DFT results

| formula | symmetry | theory | theoretical energy by which the lowest direct gap exceeds the band gap with the DD-RSH-CAM functional [eV] |
|---|---|---|---|
| MgHg2CdS4 | I-42m | DD-RSH-CAM with spin-orbit coupling | 0.00 |
| Ca2SnO4 | Pbam | DD-RSH-CAM with spin-orbit coupling | 0.19 |